Computed values

* Hf<sub>2</sub>TaRu (P4/mmm, No. 123), Sc<sub>Hf</sub> center, 1 of 16 replaced: mBEEF (remark: doubtful: it includes the strain energy of another functional's geometry) substitutional energy 0.4 eV